DFT results

We ran r2SCAN+rVV10 on Nb₃Si(100) [P4₂/n] on top of niobium-germanium(100) [Pm3̄n] and found that its interfacial work of separation is 4.83 J/m2, its shortest distance across the interface is 2.52 angstrom and its junction contact potential is -0.0351 eV.
We ran r²SCAN on strontium selenite (P2₁/m, No. 11) and found that its mean Bader atomic volume of strontium is 17.0 Å³, its mean Bader atomic volume of selenium is 13.6 Å³ and its mean Bader atomic volume of oxygen is 15.3 Å³.